## Pt7Cu/4H-SiC(000-1)
r²SCAN with HSE06 band edges results
remark: this method failed its lab check
Schottky barrier height for electrons: 1.17 eV
Schottky barrier height for holes: 1.96 eV